First-principles data

compound & space group & theory & result \\
\hline
V3Co20B6 & Fm-3m & DFT (r2SCAN) & conventional cell volume 1117 Å³; number of atoms in the cell 116; volume per atom 9.630 Å³ \\
B2 VRu & Pm$\bar{3}$m & TM & conventional cell volume (2 atoms) 26.70 Å³ \\
HfMo$_{2}$N$_{3}$ & C2/m & PET-OMat-S (machine-learned potential) & conventional cell volume (24 atoms) 257.0 Å³ \\
CdBeZn$_{2}$O$_{4}$ & I$\bar{4}$2m & SevenNet-l3i5 (machine-learned potential) & conventional cell volume 185.1 Å³; number of atoms in the cell 16 \\
Ti$_{3}$N$_{2}$ & Pbcn & DFT (r2SCAN) & conventional cell volume 222.2 Å³; number of formula units Z 4; volume per atom 11.11 Å³ \\
K$_{4}$TaBiSb$_{2}$O$_{12}$ & I4/mmm & SevenNet-l3i5 (machine-learned potential) & conventional cell volume 544.9 Å³; number of atoms in the cell 40; volume per atom 13.62 Å³ \\
CaFe$_{4}$Sb$_{12}$ & Im$\bar{3}$ & MS2 & conventional cell volume 759.9 Å³; number of formula units Z 2 \\
AlSCl & P2$_{1}$/m & rVV10 & conventional cell volume 144.8 Å³; number of formula units Z 2; volume per atom 24.14 Å³ \\